[r2SCAN+U] HgUBr₆ (P1̄): volume = 34.0 Å³/atom